DFT results

| formula | symmetry | case | functional | minimum plasma energy over polarizations [eV] | reflectance R at λ = 633 nm [%] | quasi-static Q_LSPR (−ε1/ε2) at 633 nm | lightness L* | red–green coordinate a* | b* (yellowness/blueness) |
|---|---|---|---|---|---|---|---|---|---|
| cubic ZrRu2Be | Fm-3m, cubic | wavelength: 633, thickness: 10 | DFT (r2SCAN) | 5.06 | 57 | 0.38 | 76 | 5 | 9 |